Within r2SCAN meta-GGA, La2Cu4Zn5 [Fmmm] is found to have a phonon-limited electrical resistivity at room temperature in the lowest-resistivity direction of 28.54 micro-ohm cm.